Calculated properties

PdPtSi (space group P-62m); r²SCAN; CIELAB lightness 78; a* coordinate in CIELAB color space 7; CIELAB b* 3; colour coordinate C* (CIELAB) 8
CuAlTe2 (space group Pm), electrons; r²SCAN + SOC (remark: The undoped crystal's own electrons and holes change the coefficient by 10 μV/K or more up to 10¹⁸ per cm³ at 900 K, and the second set's often at heavier doping and lower temperature too. Those values hang on the gap, and on giving electrons and holes the same relaxation time. r2SCAN usually makes a gap too narrow. HSE06 gives these bands a gap of 1.30 eV); maximum S²σ/τ at 300 K for abs(S) ≥ 100 μV/K 7.1 ×10¹⁰ W/(m K² s); maximum S²σ/τ at 600 K for abs(S) ≥ 100 μV/K 26 ×10¹⁰ W/(m K² s)
Y2AlSi3 (space group Fmmm); r²SCAN; imaginary part of the dielectric constant due to interband transitions at 3 eV 9.7; imaginary part of the dielectric constant due to interband transitions at 5 eV 9.4
ordered inverse spinel Zn2TiO4, N replacing O (NO), Wyckoff 8d, x = 0.02, y = 0.26, z = 0.25; HSE; (0/−1) defect level above the top of the valence band 1.45 eV; (0/−1) defect level below the bottom of the conduction band 2.71 eV
RhRuF6 (space group R-3), evaluated at temperature T = 300 K; r²SCAN; κ_ph ∥ a 18 W/(m·K); lattice thermal conductivity along the b axis 18 W/(m·K); κ_L along c 27 W/(m·K)
Pt4AlSi3 (space group Pm); r²SCAN; R(450 nm) 47 %; R(550 nm) 44 %; R(633 nm) 44 %; R(650 nm) 44 %
IrZnIn2 (space group P63/mmc); r²SCAN; bare Drude plasma energy 4.95 eV; minimum unscreened ħω_p over polarizations 3.40 eV; lowest plasmon energy 14.13 eV; solar absorptance of an opaque sample 49 %; daylight transmittance of a 10 nm film 24 %; energy width ΔE of the hyperbolic window 0.00 eV
NbW2 (space group P-3m1); r²SCAN; mean atomic volume 16.5 A^3/atom
K3AgH4 (space group Imm2); r²SCAN; ΔE_hull 76 meV atom⁻¹; atomisation energy per atom 2.00 eV per atom; volumetric mass density 2.44 g/cc
Ba2SrCl6 (space group P-62m); GGA-PBEsol; lowest Γ-point phonon frequency excluding acoustic modes (imaginary reported as negative) 55.05 cm^-1; average high-frequency dielectric constant 3.432; polarization-averaged long-wavelength refractive index 1.852; n_e − n_o -0.033
AgPbCu15Zn7Sn8S32 (space group P1); r²SCANh; formation energy -0.57 eV per atom
InAsO3 (space group Pnma), (001) surface; band alignment in G0W0 (on r²SCAN's bands); G0W0 ionization potential of the most stable surface 7.21 eV; G0W0 electron affinity of the most stable surface 3.26 eV
Ni7B (space group Pnma); r²SCAN (remark: the magnetic order is undecided); site magnetic moment (max.) 0.80 μ_B; saturation magnetisation μ_0M_s 0.00 T; spin polarization ratio at the Fermi energy (absolute value) 0.00 %; energy of the lowest non-ferromagnetic order relative to the ferromagnetic state -4 meV per magnetic atom
Tl2MoBr6 (space group I4/m); r²SCAN+U+rVV10; bulk modulus 22 GPa
β-Ga2O3 (space group C2/m), Ca on Ga's site next to Ti on Ga's site; r²SCAN (remark: at or just beyond a band edge in HSE06); (0/−1) defect level above the top of the valence band 3.66 eV
Na2PbGeS4 (space group I-42m); PET-OMat-S (machine-learned potential); mean atomic volume 25.0 A^3/atom